Computed values

KVTeO5 (P21/c)
functional: r²SCAN
theoretical minimum vertical gap between the valence and conduction bands: 3.53 eV
theoretical E_gap with SO coupling: 3.52 eV

monoclinic Bi3 In1 Mo2 O12 (#15)
functional: HSE
theoretical minimum vertical gap between the valence and conduction bands: 3.99 eV
theoretical E_gap with SO coupling: 3.77 eV
theoretical E_g^dir (with SOC): 3.80 eV

monoclinic Rb2 Se6 Y2 Zr1 (#12)
functional: r2SCAN+rVV10
theoretical minimum vertical gap between the valence and conduction bands: 2.23 eV

hexagonal At1 C2 Cs3 F3 O6 Pb2 Tl1 (#187)
functional: HSE
theoretical minimum vertical gap between the valence and conduction bands: 3.33 eV

NaAcOBr2 (P4/nmm)
functional: HSE
theoretical minimum vertical gap between the valence and conduction bands: 5.52 eV
theoretical E_gap with SO coupling: 5.34 eV
theoretical E_g^dir (with SOC): 5.34 eV

SrMg2O3 (Immm)
functional: HSE
theoretical minimum vertical gap between the valence and conduction bands: 4.98 eV
theoretical E_gap with SO coupling: 4.98 eV

trigonal As2 Ba1 O8 Pt1 (#147)
functional: HSE
theoretical minimum vertical gap between the valence and conduction bands: 4.31 eV
theoretical E_gap with SO coupling: 4.25 eV
theoretical E_g^dir (with SOC): 4.28 eV

monoclinic PtSO4 (platinum(II) sulfate) (#9)
functional: HSE
theoretical minimum vertical gap between the valence and conduction bands: 3.73 eV
theoretical E_gap with SO coupling: 3.44 eV
theoretical E_g^dir (with SOC): 3.55 eV

hexagonal perovskite Ba3CaRu2O9
functional: HSE
theoretical minimum vertical gap between the valence and conduction bands: 2.74 eV

RbNa3(O2)4 (I4/mmm)
functional: HSE
theoretical minimum vertical gap between the valence and conduction bands: 1.20 eV

cubic ordered Hg0.25Cd0.75S (#215)
functional: HSE
theoretical minimum vertical gap between the valence and conduction bands: 1.66 eV
theoretical E_gap with SO coupling: 1.65 eV

triclinic Ba3 Ga3 N5 (#2)
functional: HSE
theoretical minimum vertical gap between the valence and conduction bands: 2.43 eV
theoretical E_gap with SO coupling: 2.33 eV

hexagonal Cu1 P2 Rb5 (#194)
functional: HSE
theoretical minimum vertical gap between the valence and conduction bands: 1.03 eV
theoretical E_gap with SO coupling: 0.81 eV

CoCrO4 (Pnma)
functional: HSE
theoretical minimum vertical gap between the valence and conduction bands: 2.52 eV

tetragonal Ag1 Ga1 Hg2 Te4 (#121)
functional: HSE
theoretical minimum vertical gap between the valence and conduction bands: 0.61 eV
theoretical E_gap with SO coupling: 0.33 eV
theoretical E_g^dir (with SOC): 0.33 eV

Sr2ScGaSe5 (Cmc21)
functional: HSE
theoretical minimum vertical gap between the valence and conduction bands: 2.23 eV
theoretical E_gap with SO coupling: 2.10 eV
theoretical E_g^dir (with SOC): 2.10 eV

rhombohedral Cs1 F12 K2 Mo3 (#166)
functional: HSE
theoretical minimum vertical gap between the valence and conduction bands: 3.54 eV

monoclinic Ba3 Li2 Np1 O6 (#12)
functional: HSE
theoretical minimum vertical gap between the valence and conduction bands: 0.44 eV

monoclinic Cl8 H2 I1 Na1 (#12)
functional: HSE
theoretical minimum vertical gap between the valence and conduction bands: 3.25 eV
theoretical E_gap with SO coupling: 2.89 eV
theoretical E_g^dir (with SOC): 2.96 eV

triclinic C12H8CuN4O2 (#2)
functional: HSE
theoretical minimum vertical gap between the valence and conduction bands: 3.30 eV

cubic Ca1 F6 Sn1 (#225)
functional: GW (G0W0@r2SCAN)
theoretical minimum vertical gap between the valence and conduction bands: 10.98 eV
spectral weight of the quasiparticle peak at the VBM: 0.81
QP weight at the CBM: 0.89
theoretical E_gap with SO coupling: 10.98 eV
theoretical E_g^dir (with SOC): 10.98 eV

trigonal Br6 Cs1 Np1 Rb1 (#163)
functional: r2SCAN+rVV10
theoretical minimum vertical gap between the valence and conduction bands: 1.65 eV
theoretical E_gap with SO coupling: 1.46 eV

trigonal Ba3 Ca1 O9 Os2 (#164)
functional: HSE
theoretical minimum vertical gap between the valence and conduction bands: 2.50 eV

AuI (P42/ncm)
functional: HSE
theoretical minimum vertical gap between the valence and conduction bands: 2.61 eV
theoretical E_gap with SO coupling: 1.96 eV
theoretical E_g^dir (with SOC): 2.40 eV